formula & space group & case & method & result \\
\hline
barium tetragermanate-type BaSi4O9 & No. 150 & ion: Cu, by: interstitial, directions: 1 & r2SCAN (on a learned potential's structures, which DFT didn't relax again where its forces were small, with any size correction from that potential's own relaxations) & migration barrier for interstitial Cu along the easiest path 1.386 eV \\
molybdenum pentafluoride & No. 57 & - & r2SCAN+U+rVV10 & largest spin moment within a sphere 0.49 μB; best other order less best altermagnet -0.1 meV per magnetic atom \\